First-principles data

Task: estimate the r2SCAN+rVV10 result for amorphous silicon boron oxide (B/(Si+B) = 0.09) (remark: a learned potential made the glass; the cells have voids).
Answer: vibrational entropy at 300 K 1.66 k_B per atom and energy of zero-point motion 107 meV atom⁻¹

Task: estimate the PBEsol+DMFT result for IrAg2NiAl4 [Fmm2].
Answer: linear specific heat coefficient γ 4.944 mJ/(mol K²)